Computed values

- triclinic Bi$_{3}$VO$_{7}$ (space group P-1): DFT (r2SCAN) optical dielectric constant calculated with r2SCAN 5.35
- zinc-blende GeSi (space group F-43m): DFT (r2SCAN) optical dielectric constant calculated with r2SCAN 12.87
- rhombohedral LuCuZnSe$_{3}$ (space group R3m): DFT (r2SCAN) optical dielectric constant calculated with r2SCAN 7.86
- triclinic (NO)(PF$_{6}$) (nitrosyl hexafluorophosphate) (space group P1): DFT (r2SCAN) optical dielectric constant calculated with r2SCAN 2.26
- SrBi2O4 (space group C2/m): DFT (r2SCAN) optical dielectric constant calculated with r2SCAN 4.66
- rhombohedral Al$_{3}$O$_{3}$(PO$_{4}$) (space group R3m): DFT (r2SCAN) optical dielectric constant calculated with r2SCAN 2.77
- monoclinic Cs$_{3}$CdTe$_{3}$ (space group C2/m): DFT (r2SCAN) optical dielectric constant calculated with r2SCAN 4.66
- orthorhombic Ag$_{3}$PS$_{4}$ (silver orthothiophosphate) (space group Pmn2$_{1}$): DFT (r2SCAN) optical dielectric constant calculated with r2SCAN 6.43
- wolframite indium orthotantalate: DFT (r2SCAN) optical dielectric constant calculated with r2SCAN 4.50
- tetragonal BiScO$_{4}$ (space group P-42$_{1}$m): DFT (r2SCAN) optical dielectric constant calculated with r2SCAN 5.51
- BaGe2O5 (space group Cmce): DFT (r2SCAN) optical dielectric constant calculated with r2SCAN 3.77
- AlSi2P (space group R3m): DFT (r2SCAN) optical dielectric constant calculated with r2SCAN 9.84
- monoclinic Ba$_{2}$SrWO$_{6}$ (space group C2/m): DFT (r2SCAN) optical dielectric constant calculated with r2SCAN 4.10
- stannite-type Cu$_{2}$ZnSiTe$_{4}$: DFT (r2SCAN) optical dielectric constant calculated with r2SCAN 11.14
- triclinic LaBN$_{2}$ (space group P-1): DFT (r2SCAN) optical dielectric constant calculated with r2SCAN 6.29